Within r²SCAN, ScHfRhZn (space group P4mm) is found to have a minimum Hf–Rh interatomic distance of 2.77 Å, a minimum Hf–Zn interatomic distance of 2.85 Å and a minimum Sc–Rh interatomic distance of 2.86 Å.
Within r2SCAN+rVV10, SrAuSb (space group P6̄m2) is found to have a minimum Au–Sb interatomic distance of 2.69 Å and a minimum Sr–Sb interatomic distance of 3.50 Å.
V₃SiN (space group Cmcm) was studied in r²SCAN, where its minimum V–N interatomic distance equals 1.97 Å and its minimum V–Si interatomic distance equals 2.46 Å.
Th₂Ru₆C₅ (space group P4/mbm) was studied in r²SCAN, where its C–C nearest-neighbor distance equals 1.43 Å, its minimum Ru–C interatomic distance equals 2.03 Å and its minimum Th–C interatomic distance equals 2.68 Å.